| Crystal | Symmetry | Method | Remark | RMS displacement per Cartesian direction of Se atoms at 0 K [pm] | RMS displacement per Cartesian direction of Se atoms at 300 K [pm] | RMS displacement per Cartesian direction of Sn atoms at 0 K [pm] | RMS displacement per Cartesian direction of Sn atoms at 300 K [pm] |
|---|---|---|---|---|---|---|---|
| monoclinic Se1 Sn1 | P21/m, No. 11 | DFT (r2SCAN) | The slope is steeper than 3 meV/K, far beyond any that we have tested, so it's doubtful; By 300 K the gap moves by over half of itself, which is too much for a theory of second order | 4.7 | 11.9 | 4.7 | 13.5 |